Simulation summary

According to PBEsol, molybdenum triselenide (Im-3, cubic) has a cell volume V of 680.1 Å³ and a number of atoms in the cell of 32.

According to r2SCAN, Hf2N2Se (P-3m1) has a conventional cell volume of 74.85 Å³, a number of atoms in the cell of 5 and a volume per atom of 14.97 Å³.

At the r2SCAN level, Zn$_{4}$CoFe$_{2}$GaSn$_{4}$N$_{12}$ (C2, monoclinic) shows a unit cell volume (48 atoms) of 609.6 Å³ and a volume per atom of 12.70 Å³.

At the MACE-MPA-0+D3(BJ) (machine-learned potential) level, HfTi3N4Br4 (Pm) shows a volume of the unit cell (12 atoms) of 208.4 Å³.

According to r2SCAN, YMgPd4 (F-43m) has a unit-cell volume of 425.8 Å³ and a number of atoms in the cell of 24.

At the HSE06 level, Ta$_{4}$ZrNb (P2/m, monoclinic) shows a conventional cell volume of 112.7 Å³ and a number of formula units Z of 1.

According to RPBE, R8 Si (R-3) has a cell volume V (hexagonal axes) of 449.1 Å³ and a number of atoms in the cell of 24.

According to LDA, barium zirconate (R-3, rhombohedral) has a unit-cell volume (hexagonal axes) of 470.0 Å³ and a number of formula units Z of 6.